Within r2SCAN meta-GGA, LiYSe2 (R-3m) is found to have a CV,m at 50 K of 32.0 J/(mol K), a CV,m at 100 K of 69.2 J/(mol K), a CV,m at 200 K of 90.4 J/(mol K), a CV,m at 298 K of 95.2 J/(mol K), a CV,m at 600 K of 98.8 J/(mol K) and a CV,m at 1000 K of 99.2 J/(mol K).

Within r2SCAN meta-GGA, K2LiVO4 (C2/m) is found to have a CV,m at 50 K of 39.2 J/(mol K), a CV,m at 100 K of 83.2 J/(mol K), a CV,m at 200 K of 131.2 J/(mol K), a CV,m at 298 K of 156.0 J/(mol K), a CV,m at 600 K of 184.8 J/(mol K) and a CV,m at 1000 K of 193.6 J/(mol K).

Within r2SCAN meta-GGA, MgZn2-type SmRu2 is found to have a CV,m at 50 K of 30.6 J/(mol K), a CV,m at 100 K of 56.7 J/(mol K), a CV,m at 200 K of 69.6 J/(mol K), a CV,m at 298 K of 72.3 J/(mol K), a CV,m at 600 K of 74.1 J/(mol K) and a CV,m at 1000 K of 74.7 J/(mol K).

MgGaO(BO3) (Pnma) was studied in r2SCAN meta-GGA, where its CV,m at 50 K equals 7.7 J/(mol K), its CV,m at 100 K equals 35.0 J/(mol K), its CV,m at 200 K equals 84.0 J/(mol K), its CV,m at 298 K equals 113.4 J/(mol K), its CV,m at 600 K equals 150.5 J/(mol K) and its CV,m at 1000 K equals 164.5 J/(mol K).

Within r2SCAN meta-GGA, YB4 (P4/mbm) is found to have a CV,m at 50 K of 6.5 J/(mol K), a CV,m at 100 K of 21.0 J/(mol K), a CV,m at 200 K of 48.5 J/(mol K), a CV,m at 298 K of 71.5 J/(mol K), a CV,m at 600 K of 104.5 J/(mol K) and a CV,m at 1000 K of 116.5 J/(mol K).

MnInCrO4 (Imma) was studied in r2SCAN+U, where its CV,m at 50 K equals 16.1 J/(mol K), its CV,m at 100 K equals 48.3 J/(mol K), its CV,m at 200 K equals 105.0 J/(mol K), its CV,m at 298 K equals 134.4 J/(mol K), its CV,m at 600 K equals 163.1 J/(mol K) and its CV,m at 1000 K equals 170.1 J/(mol K).

Within r2SCAN+U, Fe2Sn(PO4)3 (R-3c) (remark: Force constants that were fitted to randomly displaced supercells do give a clearly imaginary mode, which these waves may have missed) is found to have a CV,m at 50 K of 54 J/(mol K), a CV,m at 100 K of 131 J/(mol K), a CV,m at 200 K of 238 J/(mol K), a CV,m at 298 K of 302 J/(mol K), a CV,m at 600 K of 391 J/(mol K) and a CV,m at 1000 K of 425 J/(mol K).

Within r2SCAN meta-GGA, In2F3 (C2/m) is found to have a CV,m at 50 K of 40.5 J/(mol K), a CV,m at 100 K of 75.0 J/(mol K), a CV,m at 200 K of 105.0 J/(mol K), a CV,m at 298 K of 115.0 J/(mol K), a CV,m at 600 K of 122.0 J/(mol K) and a CV,m at 1000 K of 123.5 J/(mol K).

Within r2SCAN meta-GGA, Ba2Ru3O10 (C2/m) is found to have a CV,m at 50 K of 56 J/(mol K), a CV,m at 100 K of 130 J/(mol K), a CV,m at 200 K of 236 J/(mol K), a CV,m at 298 K of 291 J/(mol K), a CV,m at 600 K of 348 J/(mol K) and a CV,m at 1000 K of 364 J/(mol K).

Within r2SCAN meta-GGA, RbBrO4 (Pnma) is found to have a CV,m at 50 K of 51.0 J/(mol K), a CV,m at 100 K of 73.2 J/(mol K), a CV,m at 200 K of 98.4 J/(mol K), a CV,m at 298 K of 114.6 J/(mol K), a CV,m at 600 K of 136.8 J/(mol K) and a CV,m at 1000 K of 144.6 J/(mol K).

LiNi2P3O10 (P2_1/m) was studied in r2SCAN+U, where its CV,m at 50 K equals 27 J/(mol K), its CV,m at 100 K equals 94 J/(mol K), its CV,m at 200 K equals 197 J/(mol K), its CV,m at 298 K equals 258 J/(mol K), its CV,m at 600 K equals 342 J/(mol K) and its CV,m at 1000 K equals 376 J/(mol K).

Ti3O (P-31c) was studied in r2SCAN meta-GGA, where its CV,m at 50 K equals 7.2 J/(mol K), its CV,m at 100 K equals 33.6 J/(mol K), its CV,m at 200 K equals 69.2 J/(mol K), its CV,m at 298 K equals 83.6 J/(mol K), its CV,m at 600 K equals 95.2 J/(mol K) and its CV,m at 1000 K equals 98.0 J/(mol K).